Computed values

Crystal & Space group & Theory & Remark & Result \\
\hline
Sr5Se7 & P-1, #2 & r²SCAN+rVV10 & - & energy above hull (E_hull) 121 meV/atom; cohesion energy 4.25 eV per atom; ρ 4.37 g/cm3 \\
Rb4BrCl3 & Cmmm, #65 & r²SCAN+rVV10 & - & energy above hull (E_hull) 8 meV/atom; cohesion energy 3.29 eV per atom; ρ 3.02 g/cm3 \\
Pr3MoO7 & P212121 & r²SCAN+U & 4f levels left out & energy above hull (E_hull) 0.0 meV/atom; ρ 6.49 g/cm3; total magnetic moment without the 4f contribution 0.00 μB per formula unit \\
HgGaSCl & P3m1, #156 & r²SCAN+rVV10 & - & energy above hull (E_hull) 57 meV/atom; cohesion energy 2.80 eV per atom; ρ 5.50 g/cm3; formation energy with SOC -0.742 eV per atom \\